Computed values

Compound	Space group	Functional	Result
InHf2(PO4)3	R-3c, no. 167	r2SCAN meta-GGA	avg. Bader charge (In) 0.91 e; avg. Bader charge (Hf) 2.86 e; avg. Bader charge (P) 3.92 e; avg. Bader charge (O) -1.53 e
Ca2SiSe4	Pnma, no. 62	r2SCAN+rVV10	avg. Bader charge (Ca) 1.52 e; avg. Bader charge (Si) 2.27 e; avg. Bader charge (Se) -1.32 e